Calculated properties

Formula	Symmetry	Case	Functional	Remark	Result
Tl$_3$Er$_3$ZrSe$_8$	R-3m	-	r2SCAN+rVV10	-	in-plane electron effective mass m*$_{ab}$ 0.55 m₀; electron mass parallel to the c-axis 6.3 m₀
Tb3Co3Ga	Cmcm	-	DFT (r2SCAN)	metallic, and in good metals electrons carry most of the heat	Pugh's ratio B/G 2.97; longitudinal elastic wave velocity (v$_l$) 3.67 km s⁻¹; shear-wave speed c$_s$ 1.77 km s⁻¹; average sound speed v$_{avg}$ 1.99 km s⁻¹; Debye temperature θ$_D$ 221 K; minimum lattice thermal conductivity κ$_{min}$ 0.56 W/mK
NiAg$_2$Cu$_5$	Pmmm	-	PET-OMat-S (machine-learned potential)	-	bulk elastic modulus 130 GPa
V6CoGe	Pm-3	-	DFT (r2SCAN)	-	largest sphere-integrated spin magnetic moment 1.02 Bohr magnetons
Ti$_2$CrGe$_2$	P4/mbm	-	DFT (r2SCAN)	-	net magnetization 0.23 μB/atom
Cs	Im-3m	-	PBE+D3	-	net magnetization 0.00 μB/atom
LaPd$_4$Pt$_2$	I4/mmm	-	DFT (r2SCAN)	-	η of the EFG at La 0.00; electric field gradient V$_{zz}$ at Pd 9.66 ×10²¹ V/m²; η of the EFG at Pd 0.56
InNbO$_2$F	P4mm	-	DFT (r2SCAN)	-	mean atomic volume 14.2 Å³/atom
La$_2$Al$_2$Ge (100)	Cmcm	6.1 Å slab	hybrid DFT (HSE06)	-	calculated bandgap energy 0.00 eV
Rh$_3$B	Cmcm	-	DFT (r2SCAN)	-	net magnetization 0.32 μB/atom
Li$_2$AgI$_3$	Cc	-	r2SCAN+rVV10	-	energy spacing of the two uppermost valence bands 0.00 eV
Ta2Nb	I4/mmm	neutral Ta vacancy, 27-atom cell, Nb-rich	DFT (r2SCAN)	-	E$_{form}$ 3.10 eV
RbSrSbS$_4$	P2$_1$/m	-	r2SCAN+rVV10	-	electron effective mass for density of states calculations 0.85 m₀; effective density of states at the conduction band edge at 300 K 2e+19 per cm³; E$_{CB2}$ − E$_{CB1}$ 0.12 eV; hole effective mass m$_h$* 0.86 m₀; m*$_{DOS}$,h 2.8 m₀; 300 K effective density of valence-band states N$_V$ 1.2e+20 per cm³
C$_{16}$H$_8$F$_4$N$_2$	C2/c	-	r2SCAN+rVV10	-	mean atomic volume 9.5 Å³/atom
Ag$_2$Th$_2$N$_2$TeSe (001)	P4/nmm	-	DFT (r2SCAN)	may be polar	E$_{surf}$ 1.39 J/m²
SrAu$_2$O$_4$	I4$_1$/a	H$_\text{i}$ center	r2SCAN with HSE06 band edges	-	ZPL (h⁺ capture at q = 0) 2.40 eV; lattice relaxation energy for hole capture by the 0 charge state 0.30 eV; mean phonon energy of the q → q + 1 hole-capture transition with q = 0 60 meV; lower limit on the Huang–Rhys factor for hole capture by a center of charge 0 5.0; classical activation barrier to radiationless hole capture at a centre of charge 0 3.72 eV; photoluminescence peak energy for radiative recombination of a valence-band hole with the defect in charge state 0 2.10 eV
Mg$_3$YZn$_3$	P6$_3$/m	neutral Vac$_\text{Y}$ center, pure-element reservoirs, 28-atom supercell	DFT (r2SCAN)	-	E$_{form}$ 2.28 eV
Ba$_2$Br$_5$	Ibam	-	DFT (r2SCAN)	-	E$_f$ -2.26 eV/atom
Na$_2$PtTeO$_6$	P-31c	-	DFT (r2SCAN)	-	first moment of the normalized sodium partial phonon density of states 204 1/cm; first moment of the normalized platinum partial phonon density of states 202 1/cm; first moment of the normalized tellurium partial phonon density of states 249 1/cm; first moment of the normalized oxygen partial phonon density of states 472 1/cm
TiNb2Si6	C222	-	DFT (r2SCAN)	-	average interband ε₂ between 800 and 2500 nm 20
Cs$_4$Ac$_3$BiS$_8$	R-3m	-	r2SCAN shifted to the HSE06 gap with spin–orbit coupling	-	ordinary index n$_o$ at 589 nm (E ⊥ c) 2.45; index of refraction for c-polarized light (589 nm) 2.30
Rb$_4$CdP$_2$	R-3m	-	DFT-PBEsol	-	lowest q = 0 optical phonon frequency ν$_{opt}$ (minus sign if imaginary) 38.68 1/cm
palmierite-type barium orthovanadate	-	Cl$_\text{O}$ center, 6c (0, 0, 0.33)	DD-RSH-CAM	-	(+1/0) level relative to the valence band maximum 3.37 eV; (+1/0) level's depth below the conduction band minimum 3.86 eV
I<sub>6</sub>NbTi	C2/m	-	r2SCAN+U+rVV10	-	mean atomic volume 36.9 Å³/atom